Calculated properties

According to r²SCAN, V(SH)S [P21/m] has a unit cell volume (8 atoms) of 137.7 Å³ and a volume per atom of 17.21 Å³.

According to GGA-PBEsol, SiGe [Cm] has a cell volume (12 atoms) of 257.4 Å³.

According to GGA-PBEsol, Sc4Hf4BiAs3 [I4mm] has a cell volume V (24 atoms) of 487.8 Å³ and a volume per atom of 20.33 Å³.

According to r²SCAN, tantalum monoarsenide (TaAs) [Cmcm] has a conventional cell volume of 407.5 Å³ and a number of atoms in the cell of 24.

At the r²SCAN level, Mg2YNbO6 [R3] shows a unit-cell volume (hexagonal axes, 30 atoms) of 347.9 Å³ and a volume per atom of 11.60 Å³.

At the PBE+D3(BJ) level, Mg [Im-3m] shows a unit cell volume (2 atoms) of 43.17 Å³ and a volume per atom of 21.59 Å³.

At the PBEsol+D3(BJ) level, Li5NCl2 [Immm] shows a volume of the conventional unit cell of 235.0 Å³ and a number of atoms in the cell of 16.

At the r²SCAN level, B2NP [R3m] shows a conventional cell volume (hexagonal axes, Z = 3) of 105.6 Å³.

According to GGA-PBE, lanthanum metaborate (LaB3O6) [C2] has a unit cell volume of 240.7 Å³ and a number of formula units Z of 2.

According to r²SCAN, Cd6S2Te3Se [Cm] has a cell volume V of 736.8 Å³ and a number of atoms in the cell of 24.

According to r²SCAN, Sc15In32SbO72 [P3] has a unit cell volume of 1498 Å³ and a number of formula units Z of 1.

According to r²SCAN, NiRu [R-3m] has a unit-cell volume (hexagonal axes) of 73.02 Å³ and a number of formula units Z of 3.

At the r²SCAN level, RbGeI3 [Pm-3m] shows a conventional cell volume (5 atoms) of 204.7 Å³.

At the GGA-PBEsol level, InGa2Sb3 [R3] shows a cell volume V (hexagonal axes, 36 atoms) of 1098 Å³ and a volume per atom of 30.51 Å³.

At the r2SCAN+U+rVV10 level, CuTeCl5 [C2] shows a conventional cell volume of 351.1 Å³, a number of atoms in the cell of 14 and a volume per atom of 25.08 Å³.

At the GGA-PBE level, potassium trichloronickelate(II) (KNiCl3) [P63/mmc] shows a cell volume V of 246.7 Å³ and a number of atoms in the cell of 10.

At the GGA-PBE level, SrZnB2O5 [Ima2] shows a unit cell volume (Z = 4) of 439.2 Å³.

At the r²SCAN level, Ta8Nb2Ni [C2/m] shows a unit cell volume of 382.6 Å³, a number of atoms in the cell of 22 and a volume per atom of 17.39 Å³.

At the GGA-PBEsol level, ordered Cd0.5Hg0.5Se [P-4m2] shows a unit cell volume (4 atoms) of 114.5 Å³.

According to r²SCAN, CsYSc3Ru3Sn [I-4m2] has a unit cell volume (36 atoms) of 855.7 Å³ and a volume per atom of 23.77 Å³.

At the r²SCAN level, LiZrCu4 [F-43m] shows a volume of the unit cell (Z = 4) of 331.6 Å³ and a volume per atom of 13.82 Å³.

At the GGA-PBEsol level, potassium molybdate(VI) (K2MoO4) [Fddd] shows a unit cell volume of 1077 Å³, a number of atoms in the cell of 56 and a volume per atom of 19.24 Å³.

According to r²SCAN, Sc2OsB2 [P4/mbm] has a unit cell volume of 127.6 Å³ and a number of atoms in the cell of 10.

According to r²SCAN, Zr6FeTe2 [P-62m] has a cell volume (9 atoms) of 192.2 Å³.

According to r²SCAN, Gd2PtAs2 [P63/mmc] has a unit-cell volume of 454.2 Å³ and a number of formula units Z of 4.

According to r2SCAN+rVV10, C18H18N2 [P-1] has a cell volume of 342.8 Å³, a number of atoms in the cell of 38 and a volume per atom of 9.020 Å³.

At the r²SCAN level, La12Lu3Ni2 [I4/mmm] shows a unit cell volume of 1119 Å³, a number of atoms in the cell of 34 and a volume per atom of 32.91 Å³.

At the r²SCAN level, WCrSi4 [P4/mmm] shows a unit cell volume of 75.48 Å³, a number of atoms in the cell of 6 and a volume per atom of 12.58 Å³.

At the LDA level, Au5In [P2/m] shows a volume of the unit cell of 103.3 Å³ and a number of atoms in the cell of 6.

At the PBE+D3(BJ) level, Janus SnSSe [P3m1] shows a unit-cell volume (Z = 1) of 71.78 Å³.

At the r²SCAN level, Ag2Te2O7 [Imma] shows a unit cell volume of 565.8 Å³ and a number of atoms in the cell of 44.

At the r2SCAN+U level, CaMn3GeO8 [Cm] shows a volume of the conventional unit cell (Z = 2) of 288.3 Å³ and a volume per atom of 11.09 Å³.